In2AlN3 in #164
functional: DFT (PBEsol)
volume of the unit cell (6 atoms): 66.84 Å³

strontium fluoroberyllate (SrBeF4) in #14
functional: DFT (r2SCAN)
volume of the unit cell (Z = 4): 296.2 Å³

CsNa2AsO4 in #121
functional: optB88-vdW
volume of the unit cell: 273.4 Å³
number of atoms in the cell: 16

NaNdTi2O6 in #11
functional: DFT (r2SCAN)
volume of the unit cell: 227.0 Å³
number of formula units Z: 2

MgZn3O4 in Amm2
functional: DFT (PBEsol)
volume of the unit cell: 189.5 Å³
number of formula units Z: 2

Mg2PbSiPAs3 in P1
functional: LAK
volume of the unit cell (Z = 1): 210.2 Å³

Sc2AsTe in #166
functional: r2SCAN+rVV10
volume of the unit cell (hexagonal axes): 272.0 Å³
number of atoms in the cell: 12

AuAg2SnBi in #156
functional: DFT (r2SCAN)
volume of the unit cell: 121.7 Å³
number of formula units Z: 1

MgCdZn in #74
functional: DFT (r2SCAN)
volume of the unit cell: 228.8 Å³
number of atoms in the cell: 12
volume per atom: 19.06 Å³

Ca2SnGeF8 in P4mm
functional: rVV10
volume of the unit cell: 173.2 Å³
number of atoms in the cell: 12

La3NBr6 in #61
functional: r2SCAN+rVV10
volume of the unit cell (Z = 8): 2271 Å³

PbSnTe2 in #166
functional: CHGNet 0.3.0 (machine-learned potential)
volume of the unit cell (hexagonal axes): 409.6 Å³
number of atoms in the cell: 12

CaSnP2O8 in #12
functional: hybrid DFT (HSE06)
volume of the unit cell (Z = 2): 307.1 Å³

ordered Na0.5Li0.5NbO3 in #146
functional: DFT (PBE)
volume of the unit cell (hexagonal axes): 352.8 Å³
number of atoms in the cell: 30

Pb2SSe in #166
functional: DFT (PBE)
volume of the unit cell (hexagonal axes): 347.2 Å³
number of formula units Z: 3

MgScCl4 in P3m1
functional: r2SCAN+rVV10
volume of the unit cell: 132.1 Å³
number of atoms in the cell: 6
volume per atom: 22.01 Å³

RbAuSeS in #26
functional: SevenNet-l3i5 (machine-learned potential)
volume of the unit cell (8 atoms): 232.3 Å³

Fe2GaB2 in #141
functional: DFT (r2SCAN)
volume of the unit cell: 182.8 Å³
number of atoms in the cell: 20
volume per atom: 9.140 Å³

TlMn2CrO6 in #8
functional: r2SCAN+rVV10
volume of the unit cell (Z = 2): 277.4 Å³

HfSi5Ge5C in #8
functional: DFT (PBEsol)
volume of the unit cell (24 atoms): 484.9 Å³

AlTaNbW5 in #6
functional: DFT (r2SCAN)
volume of the unit cell: 130.1 Å³
number of atoms in the cell: 8
volume per atom: 16.26 Å³

SrAgSeCl in #129
functional: PBEsol+D3(BJ)
volume of the unit cell (8 atoms): 176.3 Å³
volume per atom: 22.03 Å³

Sr4CuAuBi2 in #123
functional: vdW-DF3-opt2
volume of the unit cell: 244.2 Å³
number of atoms in the cell: 8

Au5Cu3Sn8 in #10
functional: PET-MAD-S 1.6 (machine-learned potential)
volume of the unit cell (16 atoms): 340.9 Å³
volume per atom: 21.31 Å³